Simulation summary

* Tl3MoCl7 [Cm, No. 8]: r2SCAN+U+rVV10 electron density-of-states effective mass 6.4 m0, conduction-band effective DOS at 300 K 4.1e+20 cm^-3, separation between the lowest conduction band and the next one of the same spin 1.37 eV, mh 1.8 m0, valence-band density-of-states effective mass 2.0 m0, 300 K effective density of valence-band states NV 7e+19 cm^-3
* InB3O6 [C2, No. 5], start: r²SCAN: GW (G0W0@r2SCAN) computed VBM–CBM gap 6.76 eV
* melt-quenched amorphous Ta0.58Ge0.3Zr0.12O2.29: r2SCAN+rVV10 (remark: a learned potential made the glass) density 6.153 g/cm³, Young's modulus of elasticity 72.571 GPa, average cation coordination number 5.200, avg. bond length 1.918 angstrom, energy of formation from the elements -2.709 eV/atom
* BiCuW2O8 [P-1], Bi vacancy: r2SCAN with HSE06 band edges (remark: further charges may be stable) emission linewidth at 300 K for electron capture by the -2 charge state 0.43 eV
* Hf4AlP [P4/mcc, No. 124]: r²SCAN real part of the dielectric constant at a wavelength of 633 nm 3.6, ε2 at 633 nm 20
* antiperovskite Nd3PbN [Pm-3m, No. 221]: r2SCAN+rVV10 absorptive part of the interband relative permittivity at 3 eV 12, absorptive part of the interband relative permittivity at 5 eV 8.7
* Zn2MnSiO4(OH)2 [P21/c]: r2SCAN+U number of electrons in occupied 3d states per Zn atom 9.9, occupied Zn 3d band center relative to the valence band maximum -5.91 eV, number of electrons in occupied 3d states per Mn atom 5.2, occupied Mn 3d band center relative to the valence band maximum -2.24 eV, number of electrons in occupied 1s states per H atom 0.3, occupied H 1s band center relative to the valence band maximum -7.05 eV
* LaOBr on In2Se3-tet: r2SCAN+rVV10 interlayer binding energy per unit area 10.4 meV/Å², interlayer spacing 3.53 angstrom, interface dipole -0.0488 eV
* TiV2S3Se3 [P3m1, No. 156]: HSE06+D3(BJ) magnetic moment 0.23 μB/atom
* La2Cu4AgAl3 [P-4m2, No. 115]: r²SCAN real part of the dielectric constant at a wavelength of 633 nm -6.9, ε2 at 633 nm 13
* amorphous Ge21Se68Te11: r2SCAN+rVV10 (remark: a learned potential made the glass; this method failed its lab check; its conductivities tend to be low) Allen–Feldman thermal conductivity κAF at 300 K 0.135 W/(m·K), thermal diffusivity κ/(ρc) at 300 K 0.108 mm²/s
* BSe, sheet, two layers, turned 180°, Se over B: r2SCAN+D3(BJ) electron affinity χ 3.06 eV
* NbCr4Ga [F-43m]: r²SCAN bulk modulus B 223 GPa
* Li4OsH6 [R-3c, No. 167]: r²SCAN square root of the per-axis mean-square displacement (MSD) of Li at 298 K 0.159 angstrom, square root of the per-axis mean-square displacement (MSD) of Os at 298 K 0.093 angstrom, square root of the per-axis mean-square displacement (MSD) of H at 298 K 0.177 angstrom
* PdO2 [P-3m1]: r2SCAN+rVV10 electron density-of-states effective mass 2.7 m0, conduction-band effective DOS at 300 K 1.1e+20 cm^-3, splitting between the lowest and second-lowest conduction bands 1.13 eV, mh 3.3 m0, valence-band density-of-states effective mass 10 m0, 300 K effective density of valence-band states NV 7.9e+20 cm^-3
* Y3Pd2Sn3 [Cmcm]: r²SCAN average imaginary part of the interband relative permittivity (800–2500 nm) 31